1. PdNiSi4 (space group R-3m): DFT-r2SCAN unit cell volume (hexagonal axes, Z = 3) 261.4 Å³